First-principles data

## palladium ditelluride [Pa-3, #205]
DFT (r2SCAN) results
cell volume V: 296.6 Å³
number of formula units Z: 4

## PdCuBa4O6 [C2/m, #12]
r2SCAN+rVV10 results
cell volume (Z = 2): 407.9 Å³